Computed values

* ZrNi3 on α-Ga2O3(0001): r2SCAN interface energy -1.10 J/m2
* GaAl2Sb3 (Cc): r2SCAN index of refraction for b-polarized light 3.383, refractive index n for polarisation along θ = 58° from z, φ = 180° from x 3.383, refractive index n for polarisation along θ = 32° from z, φ = 0° from x 3.388
* brownmillerite-type Ca<sub>2</sub>FeGaO<sub>5</sub>, at 300 K: r2SCAN+U lattice heat conductivity 3.4 W/(m·K), κ<sub>L</sub> (isotopically pure) 3.4 W/(m·K), lattice thermal conductivity κ<sub>L</sub> for 100 nm grains 2.7 W/(m·K), phonon thermal diffusivity D<sub>ph</sub> 1.3 mm²/s, isochoric heat capacity Cv 2.67 MJ/(m³ K), specific-heat-weighted anharmonic phonon linewidth in percent of frequency 3.5
* Ba<sub>2</sub>Sr<sub>2</sub>BeO<sub>5</sub> (Immm): r2SCAN formation enthalpy -2.84 eV per atom
* Pd2IrTe6 (C2/m): r2SCAN+rVV10 formation enthalpy -0.28 eV per atom
* Eu2Au2Sn5 (P21/m): r2SCAN formation enthalpy -0.54 eV per atom
* La<sub>3</sub>CuGeS<sub>7</sub> (P6<sub>3</sub>), zirconium dopant on a lanthanum site: r2SCAN with HSE06 band edges (remark: further charges may be stable) PL band width W(300 K) for hole capture by the 0 state 0.33 eV
* Cu(HSeO<sub>3</sub>)<sub>2</sub>·2H<sub>2</sub>O (P2<sub>1</sub>/c): r2SCAN+rVV10 r.m.s. amplitude of vibration of selenium parallel to the a axis at 298 K 0.101 angstrom, RMS atomic displacement (Se, b axis, 298 K) 0.105 angstrom, u<sub>rms</sub>,∥c(Se, 298 K) 0.091 angstrom, r.m.s. amplitude of vibration of oxygen parallel to the a axis at 298 K 0.132 angstrom, RMS atomic displacement (O, b axis, 298 K) 0.138 angstrom, u<sub>rms</sub>,∥c(O, 298 K) 0.115 angstrom